{"formula": "BaPt2Si", "sg": "Pnma", "xc": "r2SCAN", "states at Fermi level with spin-orbit coupling [per eV per atom]": 0.27}